According to r2SCAN+rVV10, Co2ZrSe3 [P2_1/m, #11] has a calculated density of 6.25 g/cm³, an energy above the convex hull of competing phases of 194 meV per atom, a cohesive energy (E_coh) of 4.70 eV/atom and an electronic density of states at the Fermi level N(EF) of 0.06 per eV per atom. At the r2SCAN with HSE06 band edges level, Ge on B's site in Ca2SiB2O7 [P-421m] (in the growth that favours it most) shows a formation energy (charge +1, Fermi level at VBM) of -1.78 eV, a formation energy (charge 0, Fermi level at VBM) of 2.88 eV, a formation energy (charge -1, Fermi level at VBM) of 6.98 eV, a formation energy (charge -2, Fermi level at VBM) of 13.19 eV and a formation energy (charge -3, Fermi level at VBM) of 19.10 eV. According to SevenNet-0 (machine-learned potential), Ru2Cu2Zn3Cd [Fmmm, #69] (+2% equibiaxial strain in (001), other strain components zero) (remark: without LO-TO splitting) has a highest phonon wavenumber at q = 0 (without LO–TO splitting) of 216 cm^-1. According to r²SCAN, YAlC [Cmcm, #63] has a K0 of 107 GPa. According to HSE, ScTaO4 [C2/c, #15] (-3.6% equibiaxial strain in (001), other strain components zero) has a lowest Γ-point phonon frequency excluding acoustic modes (imaginary reported as negative) of 73.95 cm^-1. At the r2SCAN+U level, SrCuNiF6 [C2, #5] shows a mean net atomic charge of Sr from Bader analysis of 1.76 e, a mean net atomic charge of Cu from Bader analysis of 1.44 e, a mean net atomic charge of Ni from Bader analysis of 1.49 e and a mean net atomic charge of F from Bader analysis of -0.78 e. According to r²SCAN, Y6CuAl2 [P42/mnm] has a ħω_p of 1.92 eV, a root mean square (RMS) electron velocity on the Fermi surface of 1.98 ×10⁵ m/s, a ρ0 × λ of 29.4 ×10⁻¹⁶ Ω m², a lowest plasma frequency ωp of 1.38 eV, a largest principal plasma frequency of 2.14 eV and a ρλ product along the best axis of 24.8 ×10⁻¹⁶ Ω m². At the r2SCAN+rVV10 level, C7H9CuIN [C2/c, #15] shows a N 2p orbital occupancy per atom of 3.4, a centre of gravity of the occupied N 2p states with respect to the top of the valence band of -5.96 eV, a H 1s orbital occupancy per atom of 0.6, a centre of gravity of the occupied H 1s states with respect to the top of the valence band of -6.58 eV, a Cu 3d orbital occupancy per atom of 9.8 and a centre of gravity of the occupied Cu 3d states with respect to the top of the valence band of -1.29 eV. According to r²SCAN, Li2AlO(BO3) [P2_1/c, #14] has a K0 of 75 GPa. At the r²SCAN level, Ce3Ni2B2N3 [I4/mmm, #139] shows a μ0M of 0.16 T and a P(EF) of 10 %. According to the RPA on formation and cohesion (on r2SCAN's orbitals), Co3InSn2 [P6/mmm, #191] has a RPA cohesive energy of 3.64 eV/atom. At the r2SCAN+rVV10 level, K2LaSmSe4 [P2/m, #10] shows a conduction-band effective mass of 0.62 m0. According to r2SCAN+rVV10 with HSE06 band edges, the tetragonal InGaAs2(112) [zincblende (110)]/cubic Ca3SnO(110) heterointerface has a valence band offset ΔEv (positive if lower in Ca3SnO) of -0.84 eV and a conduction band offset ΔEc (positive if lower in Ca3SnO) of -0.52 eV. At the r²SCAN level, Pt5InBi [P4/mmm, #123] shows an energy width ΔE of the hyperbolic window of 0.00 eV and a mean imaginary dielectric constant ε₂ due to interband transitions at wavelengths of 800 to 2500 nm of 59. According to r2SCAN+rVV10, P-3m1 BaMg2P2(0001) on P63/mmc WS2(0001) has a work of separation per unit area of 0.43 J/m2, a shortest nearest-neighbour distance across the interface of 2.82 Å and an interface dipole potential step ΔV of -0.47 eV. At the r²SCAN level, IrS2 [C2/m, #12] shows a free-carrier plasma energy without interband screening of 2.05 eV, a smallest eigenvalue of the unscreened plasma frequency tensor of 1.52 eV, a lowest-energy plasmon of 23.19 eV, an absorptance averaged over the solar spectrum in the opaque limit of 59 %, a T_vis of a 10 nm film of 33 % and an energy width ΔE of the hyperbolic window of 0.10 eV. According to r²SCAN, Ga_Hf in ordered Hf0.5Zr0.5O2 [Pc, #7] (long-range-ordered alloy) (remark: some electrons of Ga_Hf(-3) may be the host's own; the host may rearrange around Ga_Hf(-3)) has a metastable (-2/-3) level relative to the valence band maximum of 4.42 eV. At the r²SCAN level, Y2Al3Sn4 [Cmce, #64] shows an absorption cross section per unit volume of a small sphere in water from 400 to 700 nm of 9.4 μm²/μm³ and an absorption cross section per unit volume of a small sphere in water from 700 to 1350 nm of 2.9 μm²/μm³. According to r²SCAN, CoO2 [Pbcn, #60] has a shear modulus μ of 156 GPa and a Young's modulus of 390 GPa. At the r2SCAN+rVV10 level, Ag6Te2Se [C2/c, #15] shows a heat of formation of -0.03 eV/atom. At the r²SCAN level, ψ-Au3In2 shows a ħω_p of 6.88 eV, a root mean square (RMS) electron velocity on the Fermi surface of 12.1 ×10⁵ m/s, a ρ0 × λ of 12.8 ×10⁻¹⁶ Ω m², a lowest plasma frequency ωp of 6.25 eV, a largest principal plasma frequency of 7.17 eV and a ρλ product along the best axis of 11.8 ×10⁻¹⁶ Ω m². According to r2SCAN+rVV10, ZrTeSeS [P2_1/m, #11] has an average volume per atom of 24.5 Å3/atom. According to PBEsol+U, SrGeNb2O8 [C2/m] has a theoretical band gap Eg of 3.77 eV. According to r²SCAN, C15 NbCr2 has a transition temperature Tc calculated with μ* set to 0.10 of 15 K and a transition temperature Tc calculated with μ* set to 0.16 of 10 K.